## titanium nickel silicide (Ti<sub>3</sub>Ni<sub>2</sub>Si<sub>4</sub>) (space group C2/m, no. 12)
PBEsol results
volume of the conventional unit cell (18 atoms): 240.0 Å³
volume per atom: 13.34 Å³